Computed values

HfZrGe2O8 (No. 6), antimony substituting for germanium (site 2 of 2), 1 in 8 by DFT-HSE06 -> theoretical largest gap near E_F 3.193 eV, theoretical energy separation between the highest filled and lowest empty states 0.000 eV
V5Fe4P4 (I4/m) by r²SCAN + spin-orbit coupling -> net spin magnetization 0.87 T
Ag-Ga-Al compound AgGa7Al3 (No. 156) by DFT-r2SCAN -> Ag 4d PDOS at E_F (states/eV/Ag atom) 0.060, Ga 4s PDOS at E_F (states/eV/Ga atom) 0.096, Ga 4p PDOS at E_F (states/eV/Ga atom) 0.25, Al 3p PDOS at E_F (states/eV/Al atom) 0.23
LiGaSi (F-43m) by Boltzmann equation in r²SCAN -> proportion of κ_L due to wave-like phonon tunnelling at 300 K (Boltzmann equation, r2SCAN) 0.95 %, ratio of largest to smallest principal lattice thermal conductivity at 300 K from the phonon Boltzmann equation at the r²SCAN level 1.00, lattice contribution to the thermal conductivity along the least conducting axis at 300 K, calculated by solving the BTE with the r²SCAN functional 12.06 W/m-K, mean ratio of phonon line width to phonon frequency at 300 K (DFT-BTE, r2SCAN) 1.94 %, BTE-calculated mean phonon thermal conductivity κ_ph at 300 K using the r²SCAN functional 12.06 W/m-K
BaYAgSe3 (P21/m), (10-1) surface, ending in Ba over Se, from the bulk band edges by DFT-HSE06 -> E_vac − E_CBM 1.49 eV
MgCdTeSe (No. 160), electrons by r²SCAN + spin-orbit coupling -> Seebeck coefficient at 300 K and a carrier concentration of 1e+18 cm⁻³ -263 μV K⁻¹, Seebeck coefficient at 300 K and a carrier concentration of 1e+19 cm⁻³ -100 μV K⁻¹, Seebeck coefficient at 300 K and a carrier concentration of 1e+20 cm⁻³ -28 μV K⁻¹
TlH2PO4 (thallium(I) dihydrogen phosphate) (No. 14), (1 0 0) face, terminated by a half-occupied layer of H, with O beneath, from the bulk band edges by DFT-r2SCAN -> E_vac − E_CBM 1.94 eV
Pr2O2Se (praseodymium oxyselenide) (No. 164), holes by DFT-HSE06 -> Seebeck coefficient at 300 K and a carrier concentration of 1e+18 cm⁻³ 576 μV K⁻¹, Seebeck coefficient at 300 K and a carrier concentration of 1e+19 cm⁻³ 378 μV K⁻¹, Seebeck coefficient at 300 K and a carrier concentration of 1e+20 cm⁻³ 190 μV K⁻¹, Seebeck coefficient at 300 K and a carrier concentration of 1e+21 cm⁻³ 50 μV K⁻¹
La-Co-In compound La7Co2In3 (No. 65) by DFT-r2SCAN -> La 5d PDOS at E_F (states/eV/La atom) 0.75, La 4f PDOS at E_F (states/eV/La atom) 0.10, Co 3d PDOS at E_F (states/eV/Co atom) 0.29, In 5s PDOS at E_F (states/eV/In atom) 0.017, In 5p PDOS at E_F (states/eV/In atom) 0.37
Y4GeBiSe2 (P2/m) by GAM -> N(E) within ~0.4 eV of E_F 0.307 states/eV per atom
aluminum bismuth antimonide (Al2BiSb) (No. 122), electrons by r²SCAN + spin-orbit coupling (remark: The undoped crystal's own electrons and holes change the coefficient by 10 μV/K or more up to 10¹⁸ per cm³ at 900 K, and the second set's often at heavier doping and lower temperature too. Those values hang on the gap, and on giving electrons and holes the same relaxation time. r2SCAN usually makes a gap too narrow. HSE06 gives these bands a gap of 0.86 eV) -> peak τ-scaled power factor σS²/τ at 300 K under the constraint abs(S) ≥ 100 μV K⁻¹ 22 ×10¹⁰ W/(m K² s)
RbCrP2O5S2 (No. 5) by r²SCAN shifted to the HSE06 gap -> 589 nm refractive index along an indicatrix axis inclined at 45° to a 1.74, refractive index for 589 nm light polarised parallel to the b-axis 1.74, refractive index n for 589 nm light polarised at 37° to the c axis 1.86
LuAs0.5V0.5O4 (No. 141), random alloy by DFT-r2SCAN -> volume 12.7 Å^3/atom
P4/nmm LaOF(100) on P21/c LaTaO4(100) by r²SCAN+rVV10 -> work of interfacial separation 2.06 J m⁻², shortest nearest-neighbour distance across the interface 2.35 angstrom, interface dipole -1.15 eV
amorphous 42.9La2O3·57.1SiO2 by a learned potential -> density (d) 4.970 g/cm3, number density n 66.368 atoms/nm³, average coordination number of the cations 5.977
Mg-Ru-Sn compound MgRuSn4 (No. 140), holes by r²SCAN + spin-orbit coupling (remark: The undoped crystal's own electrons and holes change the coefficient by 10 μV/K or more up to 10²¹ per cm³ at 300 K, up to 10²¹ at 600 K and up to 10²¹ at 900 K, and the second set's often at heavier doping and lower temperature too. Those values, of which some even have their sign reversed, hang on the overlap, and on giving electrons and holes the same relaxation time. HSE06 gives these bands no gap) -> Seebeck coefficient at 300 K and a carrier concentration of 1e+18 cm⁻³ -1 μV K⁻¹, Seebeck coefficient at 300 K and a carrier concentration of 1e+19 cm⁻³ -1 μV K⁻¹, Seebeck coefficient at 300 K and a carrier concentration of 1e+20 cm⁻³ 3 μV K⁻¹, Seebeck coefficient at 300 K and a carrier concentration of 1e+21 cm⁻³ 9 μV K⁻¹
Hg2TeO3 (mercury(I) tellurite) (No. 28), electrons by HSE06 + spin-orbit coupling -> highest power factor normalised by the relaxation time at 300 K 9.5 ×10¹⁰ W/(m K² s), highest power factor normalised by the relaxation time at 600 K 27 ×10¹⁰ W/(m K² s), highest power factor normalised by the relaxation time at 900 K 49 ×10¹⁰ W/(m K² s)
SrC2O4·H2O (No. 2) by DFT-HSE06 -> theoretical bandgap energy 5.33 eV
molybdenum cobalt boride (MoCoB) (No. 62) by DFT-r2SCAN -> 1D u_rms(Mo) at 298 K 0.048 angstrom, 1D u_rms(Co) at 298 K 0.051 angstrom, 1D u_rms(B) at 298 K 0.066 angstrom
SbTeSe4 (P2/m) by Eliashberg theory (on r²SCAN's linear response, with PBEsol's spin-orbit correction) -> Sommerfeld coefficient γ (r2SCAN, SOC-corrected where applicable) 12.71 mJ/(mol K²), r2SCAN superconducting critical temperature from the anisotropic Eliashberg equations with any spin–orbit coupling (SOC) correction applied 6.3 K, electron-phonon coupling strength 1.03, isotropic Eliashberg T_c (r2SCAN, SOC-corrected where applicable) 6.1 K, relative width of the superconducting gap distribution on the Fermi surface in r2SCAN, with any spin-orbit coupling correction 34 %, clean-limit λ_L (r2SCAN, SOC-corrected where applicable) 116 nm
GeSiSe3 (No. 12), at 300 K by r²SCAN+rVV10 -> heat-carrier mean free path (median) 21 nm, median phonon group velocity (heat-carrying modes) 2.1 km s⁻¹, median relaxation time τ of the heat carriers 9.6 ps
Sr-Ag-Sn compound Sr5Ag2Sn (No. 140) by DFT-r2SCAN -> unscreened plasma energy of the conduction electrons 1.75 eV, lowest plasmon frequency 9.23 eV, negative of the ratio of the real to the imaginary part of the permittivity at 633 nm 0.42, solar absorptance α_s (opaque) 46 %, daylight transmission at 10 nm thickness 41 %, spectral width of the indefinite-permittivity range 0.00 eV
InSbTe2 (No. 160), electrons by HSE06 + spin-orbit coupling -> Seebeck coefficient at 900 K and a carrier concentration of 1e+20 cm⁻³ -91 μV K⁻¹, Seebeck coefficient at 900 K and a carrier concentration of 1e+21 cm⁻³ -105 μV K⁻¹
Sr2InAlS5 (Cmc21), electrons by r²SCAN + spin-orbit coupling -> peak τ-scaled power factor σS²/τ at 300 K under the constraint abs(S) ≥ 100 μV K⁻¹ 7.2 ×10¹⁰ W/(m K² s)